{"compound": "yttrium oxyfluoride", "space_group": "Pnma", "system": "(100)-oriented surface, terminated by O over Y, from the bulk band edges", "method": "DFT-HSE06", "surface IP [eV]": 6.59}
{"compound": "ScZr14Ti", "space_group": "Amm2", "method": "DFT-r2SCAN", "saturation magnetization [T]": 0.022, "P(EF) [%]": 2}
{"compound": "LiAc2NbO6", "space_group": "P21/c", "method": "DFT-r2SCAN", "ΔE_hull [meV/atom]": 0.0, "cohesive energy per atom [eV atom⁻¹]": 6.53, "D_calc [g/cm³]": 8.03, "ΔHf (incl. SOC) [eV atom⁻¹]": -3.311}
{"compound": "KNbOI4", "space_group": "C2", "method": "r2SCAN+rVV10", "ΔHf [eV atom⁻¹]": -1.34}
{"compound": "ilmenite magnesium titanate", "system": "Al_Mg, in the growth regime where the defect forms most readily", "method": "r2SCAN with HSE06 band edges", "remark": "further charges may be stable", "formation energy in the +1 charge state with the Fermi level at the valence band maximum [eV]": -3.77, "formation energy in the 0 charge state with the Fermi level at the valence band maximum [eV]": 0.57}
{"compound": "BaSrCaAg", "space_group": "P4mm", "method": "DFT-r2SCAN", "asymmetry parameter of the electric field gradient at Ag": 0.00}
{"compound": "kozyrevskite (Cu4O(AsO4)2)", "method": "DFT-r2SCAN", "ΔE_hull [meV/atom]": 13, "cohesive energy per atom [eV atom⁻¹]": 4.15, "D_calc [g/cm³]": 4.98}
{"compound": "AgCu2TeSe", "space_group": "P21/m", "method": "DFT-r2SCAN", "ρλ figure of merit along the worst transport axis [×10⁻¹⁶ Ω m²]": 83.5}
{"compound": "Cs4HBr2F", "space_group": "P2/m", "method": "r2SCAN+rVV10", "valence-band separation Ev1 − Ev2 [eV]": 1.44}
{"compound": "rhombohedral Ga2O3(01-12)/InGaN2(010) [wurtzite (10-10)] stack", "method": "r2SCAN+rVV10", "work of separation per unit area [J/m^2]": 1.53, "minimum distance across the interface d_min [Å]": 1.96, "interfacial dipole energy [eV]": 0.21}
{"compound": "Ti2Co3Si", "space_group": "P63/mmc", "method": "DFT-r2SCAN", "mean atomic volume [A^3/atom]": 12.1}
{"compound": "Sr5Sb2OS", "space_group": "P4/mmm", "method": "r2SCAN+rVV10 shifted to the HSE06 gap", "refractive index perpendicular to the c axis at 589 nm": 2.91, "RI at 589 nm (along c)": 2.94}
{"compound": "GaAl3N4", "space_group": "P-43m", "system": "interstitial H", "method": "DD-RSH-CAM", "transition level (−/+) above Ev [eV]": 3.68, "transition level (−/+) below Ec [eV]": 1.81}
{"compound": "Li5H4F", "space_group": "R-3m", "method": "DFT-r2SCAN", "mean atomic volume [A^3/atom]": 8.0}
{"compound": "KVP4O12", "space_group": "C2/m", "method": "r2SCAN+U", "mean atomic volume [A^3/atom]": 14.8}
{"compound": "CaZnGa2", "space_group": "Cmcm", "method": "DFT-r2SCAN", "unscreened plasma frequency [eV]": 4.41, "rms electron group velocity at EF [×10⁵ m/s]": 6.52, "product of resistivity and mean free path [×10⁻¹⁶ Ω m²]": 17.6, "minimum plasma energy ħω_p [eV]": 4.23, "maximum plasma frequency [eV]": 4.55, "product of bulk resistivity and mean free path (ρ0λ) along the optimal axis [×10⁻¹⁶ Ω m²]": 16.7}